First-principles data

Zn₂MgS₃ (Imm2) / DFT (r2SCAN) / electronic part of the relative permittivity (εel) 4.80 / ε_ionic 2.95 / n 2.19 / birefringence 0.019 / sub-bandgap reflectance 0.139 / electronic polarizability volume 16.5 Å³ per formula unit
PbCdSTe (R3m) / DFT-LDA / CBM effective mass 0.14 m_e
NiMg₂O₃ (Immm), temp. 600 K / r2SCAN+U / κL along a in a single 100 nm grain 10 W/m·K / phonon thermal conductivity in the b direction inside one 100 nm grain 7.7 W/m·K / lattice thermal conductivity along the c axis within a single 100 nm grain 7.1 W/m·K
Ti₄Pb₄SrBa₇O₂₄ (Pmm2) / DFT (r2SCAN) / ΔHf -2.64 eV/atom
GaAlAsP (R3m) / DFT (r2SCAN) (remark: signs depend on the cell's orientation) / ionic Pockels tensor component r22^ion 0.54 pm/V / ionic Pockels tensor component r33^ion -0.68 pm/V / ionic Pockels tensor component r13^ion 0.28 pm/V / ionic Pockels tensor component r51^ion 0.37 pm/V
Al0.125Ga0.875N/Al0.875Ga0.125N on AlN(0001) / HSE06 with spin–orbit coupling (remark: this method failed a lab check: barrier for holes) / valence band offset Ev(first layer) − Ev(second layer) 0.727 eV
P6₃/mmc Ti₂AlN(0001)/P3̄m1 Nd₂O₂Se(0001) / r2SCAN+rVV10 / minimum interfacial distance 1.97 Å / interface dipole (ID) 2.67 eV
Sn₂Ga₂Ba (I4/mmm) / DFT (r2SCAN) / mean atomic volume 26.9 A^3/atom
VMnGe (Pnma) / DFT (r2SCAN) / second-order elastic constant C44 86.5 GPa / second-order elastic constant C55 64.7 GPa / second-order elastic constant C66 116 GPa
Co₂Sc₃Mg (P4/mmm) / DFT (PBEsol) / mean atomic volume 17.4 A^3/atom
HgTiAs₂O₈ (C2/m) / hybrid DFT (HSE06) / calculated smallest valence-to-conduction band separation at the same k-point 4.13 eV / bandgap calculated with spin–orbit coupling (SOC) 4.12 eV / calculated direct gap Eg,dir with spin-orbit coupling included 4.12 eV
CdS₂H₂ (P1̄) / r2SCAN with spin–orbit coupling / spin splitting of the valence band 0.00 meV / valence-band linear Rashba/Dresselhaus spin-splitting coefficient 0.00 eV Å / conduction band spin-splitting energy 0.00 meV / conduction-band spin-splitting constant α 0.00 eV Å